First-principles data

| Crystal | Space group | System | Method | Remark | Result | measured |
|---|---|---|---|---|---|---|
| L10 FeNi | - | [100] axis strained uniaxially by +3% | GGA-PBEsol | not the ground state | lattice constant c 3.457 Å; density 8.846 g/cm³; mean distance to the nearest neighbour 2.459 Å; shortest distance from Fe to its first shell of neighbours 2.459 Å; longest distance from Fe to its first shell of neighbours 2.529 Å; mean transverse strain -0.788 % | unstrained FeNi (tetrataenite, P4/mmm): density = 8.275 g/cm³ (calculated from cell); unstrained FeNi (tetrataenite, tetraauricupride type, P4/mmm): a = 2.533, c = 3.582 Å (primitive tetragonal cell, Z=1) |
| KMgPCl6 | P312 | +1.2% biaxial strain in the (10-10) plane | r2SCAN meta-GGA | - | lattice constant c 7.036 Å; density 2.047 g/cm³; mean distance to the nearest neighbour 2.502 Å; shortest distance from P to its first shell of neighbours 2.358 Å; longest distance from P to its first shell of neighbours 2.511 Å; strain normal to the (10-10) plane -0.981 % | - |
| Ta-Au compound Ta4Au | No. 87 | +1% biaxial strain parallel to (110) | r2SCAN meta-GGA | - | lattice constant c 3.526 Å; density 16.98 g/cm³; mean distance to the nearest neighbour 2.836 Å; shortest distance from Au to its first shell of neighbours 2.895 Å; longest distance from Au to its first shell of neighbours 3.526 Å; strain normal to the (110) plane -1.116 % | - |
| RbReCl6 (rubidium rhenium chloride) | No. 148 | +0.5% biaxial strain parallel to (10-10) | r2SCAN meta-GGA | - | lattice constant c 8.631 Å; density 3.693 g/cm³; mean distance to the nearest neighbour 2.469 Å; shortest distance from Rb to its first shell of neighbours 3.516 Å; longest distance from Rb to its first shell of neighbours 3.651 Å; strain normal to the (10-10) plane -0.472 % | - |
| BTe | No. 164 | - | r2SCAN+D3(BJ) | doubtful: two programs disagree under rev-vdW-DF2 | lattice constant c 7.635 Å | - |